Formula  Space group  Method  Volumetric mass density [g/cm³]  E_hull (compound itself excluded from the hull) [meV atom⁻¹]  Cohesion energy [eV/atom]
ScAsTe  #62  r2SCAN+rVV10  6.17  22  4.40